DFT results

cubic Heusler Mn3Ga by HSE (remark: not the ground state; doubtful) => lowest optical phonon frequency at Γ (imaginary shown as negative) 149.4 1/cm
CdAlGaSe3Te [P1], +1.5% biaxial strain in the (100) plane by GGA-PBEsol => lowest optical phonon frequency at Γ (imaginary shown as negative) 56.56 1/cm, ε_∞ (isotropic average) 7.592, directionally averaged long-wavelength refractive index 2.755
Ga7N2P2As3 [R3m, no. 160] by r²SCAN => lowest optical phonon frequency at Γ (imaginary shown as negative) 40.09 1/cm
Ti4InO2S [P-6m2, no. 187] by GGA-PBEsol => lowest optical phonon frequency at Γ (imaginary shown as negative) 81.43 1/cm, basal-plane resistivity due to electron-phonon scattering at room temperature 62.58 μΩ-cm, e-ph resistivity at room temperature (I ∥ c) 123.1 μΩ-cm, e-ph coupling constant 0.971, mean free path of electrons at room temperature 1.686 nm
Rb2Pt [Fm-3m] by MACE-MPA-0+D3(BJ) (machine-learned potential) => lowest optical phonon frequency at Γ (imaginary shown as negative) 68.24 1/cm
ZrPtNi4 [F-43m, no. 216], pressure: 5 GPa by EAM (force field) => lowest optical phonon frequency at Γ (imaginary shown as negative) 100.9 1/cm
Y2Rh [R-3m], on the lattice of La2Rh by SevenNet-0 (machine-learned potential) => lowest optical phonon frequency at Γ (imaginary shown as negative) 105.3 1/cm
Rb2AgAuTe2 [P-6m2, no. 187] by HSE => lowest optical phonon frequency at Γ (imaginary shown as negative) 29.69 1/cm
In2B5N6P [R3m, no. 160] by PET-MAD-S 1.6 (machine-learned potential) => lowest optical phonon frequency at Γ (imaginary shown as negative) 49.31 1/cm
Cs4Na2PAs [P-6m2, no. 187] by HSE (remark: doubtful: it relaxed to a cell whose proportions differ from the given one's by over 8%) => lowest optical phonon frequency at Γ (imaginary shown as negative) 14.73 1/cm
Ag2UF6 [P-62m] by r²SCAN (remark: doubtful) => lowest optical phonon frequency at Γ (imaginary shown as negative) 31.14 1/cm
TaCoRh2 [P4/mmm, no. 123] by HSE => lowest optical phonon frequency at Γ (imaginary shown as negative) 133.3 1/cm
TiMo3Se2Te6 [P3m1, no. 156], uniaxially strained by +2% along [1-100] by rVV10 => lowest optical phonon frequency at Γ (imaginary shown as negative) 12.90 1/cm
In2Ga3N5 [Imm2] by GFN1-xTB (tight binding) => lowest optical phonon frequency at Γ (imaginary shown as negative) 69.07 1/cm
Hf2WNi [P4/mmm], on the lattice of Ti2WNi by SevenNet-l3i5 (machine-learned potential) => lowest optical phonon frequency at Γ (imaginary shown as negative) 98.96 1/cm
In2Ga2AlN5 [I-4m2, no. 119] by GGA-PBEsol => lowest optical phonon frequency at Γ (imaginary shown as negative) 88.58 1/cm
LaPd2Al [R-3m, no. 166] by GGA-PBEsol => lowest optical phonon frequency at Γ (imaginary shown as negative) 93.09 1/cm, basal-plane resistivity due to electron-phonon scattering at room temperature 11.99 μΩ-cm, e-ph resistivity at room temperature (I ∥ c) 31.29 μΩ-cm, e-ph coupling constant 0.319, mean free path of electrons at room temperature 8.851 nm
Cu2TlAlS3Se [P1] by PET-MAD-S 1.6 (machine-learned potential) => lowest optical phonon frequency at Γ (imaginary shown as negative) 63.29 1/cm
Nb4Zn3 [P6/mmm, no. 191] by PET-OMat-S (machine-learned potential) => lowest optical phonon frequency at Γ (imaginary shown as negative) 106.9 1/cm
Ce2NBi [P4/nmm, no. 129] by GGA-PBEsol => lowest optical phonon frequency at Γ (imaginary shown as negative) 45.68 1/cm
Mg2CoZn2Hg [C2/m, no. 12] by GGA-PBEsol => lowest optical phonon frequency at Γ (imaginary shown as negative) 48.11 1/cm
tetragonal potassium azide [I4/mcm, no. 140] by GGA-PBEsol => lowest optical phonon frequency at Γ (imaginary shown as negative) 93.18 1/cm, ε_∞ (isotropic average) 2.602, directionally averaged long-wavelength refractive index 1.613, n_e − n_o -0.238 [measured: electronic permittivity = 2.3, size of the birefringence = 0.14 (at 589 nm, approximate value)]
HgZnSeS [Cc, no. 9], uniaxially strained by +1.2% along [010] by Stillinger-Weber (force field) => lowest optical phonon frequency at Γ (imaginary shown as negative) 77.74 1/cm
V3PtB4 [Pmmm, no. 47] by GGA-PBEsol => lowest optical phonon frequency at Γ (imaginary shown as negative) 113.0 1/cm
L21 MnCo2Al, -0.8% equibiaxial strain in (001) by HSE12s (remark: doubtful) => lowest optical phonon frequency at Γ (imaginary shown as negative) 174.5 1/cm
Y4Au3Zn [P4/mmm, no. 123] by GGA-PBEsol => lowest optical phonon frequency at Γ (imaginary shown as negative) 42.77 1/cm
copper trifluoride [R-3c, no. 167], -1.2% equibiaxial strain in (10-10) by r²SCAN => lowest optical phonon frequency at Γ (imaginary shown as negative) 104.3 1/cm
MgHfGa2 [P4/mmm, no. 123] by GGA-PBEsol => lowest optical phonon frequency at Γ (imaginary shown as negative) 127.5 1/cm, basal-plane resistivity due to electron-phonon scattering at room temperature 10.90 μΩ-cm, e-ph resistivity at room temperature (I ∥ c) 9.434 μΩ-cm, e-ph coupling constant 0.287, mean free path of electrons at room temperature 13.10 nm
α-antimony tritelluride by LDA => lowest optical phonon frequency at Γ (imaginary shown as negative) 54.52 1/cm
CaLaNiCu [Amm2, no. 38] by r²SCAN => lowest optical phonon frequency at Γ (imaginary shown as negative) 79.98 1/cm
LuHTeSe [Pm], on the lattice of YHTeSe by HSE06+D3 => lowest optical phonon frequency at Γ (imaginary shown as negative) 36.21 1/cm
Ba2ScO3F [P4/nmm, no. 129], lattice parameters set to Ba2YO3F values by GGA-PBEsol => lowest optical phonon frequency at Γ (imaginary shown as negative) 32.47 1/cm, ε_∞ (isotropic average) 3.810, directionally averaged long-wavelength refractive index 1.952, n_e − n_o -0.063